Computed values

Compound & Symmetry & Theory & Result \\
\hline
α-PbO2-type SnO2 & Pbcn & GGA-PBE & unit cell volume 147.1 Å³; number of atoms in the cell 12; volume per atom 12.26 Å³ \\
CrP$_3$Si$_3$ & #4 & GGA-PBE & volume of the conventional unit cell 484.1 Å³; number of atoms in the cell 28 \\
La2RuPd & Amm2 & HISS & conventional cell volume 197.5 Å³; number of formula units Z 2 \\
TiNiP & Pnma & r²SCAN & unit cell volume (12 atoms) 147.7 Å³ \\
NbWMo2 & P4/mmm & r²SCAN & unit-cell volume (Z = 1) 64.76 Å³ \\
Si4Ge3C & P-43m & revPBE & cell volume (8 atoms) 151.0 Å³ \\
TaSe2 & P63/mmc & DFT-LDA & unit cell volume (6 atoms) 125.3 Å³; volume per atom 20.89 Å³ \\
AlIr$_6$Li$_5$ & #71 & HSE & volume of the conventional unit cell 289.1 Å³; number of formula units Z 2; volume per atom 12.05 Å³ \\
Mo$_2$P$_4$TaW & #42 & PET-OMat-S (machine-learned potential) & cell volume (32 atoms) 476.4 Å³; volume per atom 14.89 Å³ \\
Hg₂Zn₆SeSTe₆ & #8 & HSE & unit cell volume 914.7 Å³; number of formula units Z 2; volume per atom 28.59 Å³ \\
BIn$_2$LaRu$_2$ & #123 & r²SCAN & cell volume 112.3 Å³; number of formula units Z 1 \\
hafnium germanate & #31 & r²SCAN & unit-cell volume 131.0 Å³; number of formula units Z 2 \\
FeRu$_5$Si$_3$Ti$_3$ & #44 & rev-vdW-DF2 & unit cell volume 312.8 Å³; number of formula units Z 2 \\
Ba$_3$Mo$_2$Nb$_2$O$_{12}$ & #141 & r²SCAN & unit cell volume 2087 Å³; number of formula units Z 8; volume per atom 13.73 Å³ \\
GeO$_4$Ti & #31 & rigid-ion Morse (force field) & volume of the conventional unit cell (12 atoms) 119.1 Å³ \\
Si$_4$TaTi$_3$ & #6 & GGA-PBEsol & cell volume V 116.8 Å³; number of atoms in the cell 8 \\
N$_2$NiPb$_2$ & #139 & MACE-MPA-0 (machine-learned potential) & unit cell volume 168.1 Å³; number of atoms in the cell 10; volume per atom 16.81 Å³ \\
LiCeB & P-62m & r²SCAN & unit cell volume (Z = 3) 145.4 Å³ \\
Ge$_6$PbSi & #38 & GFN1-xTB (tight binding) & volume of the unit cell 416.7 Å³; number of atoms in the cell 16 \\
CGa$_2$Zr$_6$ & #14 & GGA-PBEsol & unit-cell volume (18 atoms) 344.7 Å³ \\
Ti3S2Se3Te & P3m1 & r2SCAN+rVV10 & unit cell volume 197.4 Å³; number of formula units Z 1 \\
Au2PdSn & P-6m2 & GGA-PBE & conventional cell volume 86.52 Å³; number of formula units Z 1 \\
Mg3CdHf4Bi4 & Amm2 & PET-OMat-S (machine-learned potential) & volume of the conventional unit cell 600.7 Å³; number of formula units Z 2; volume per atom 25.03 Å³ \\
rock salt zirconium(IV) carbide & - & r²SCAN & unit cell volume (Z = 4) 104.7 Å³ \\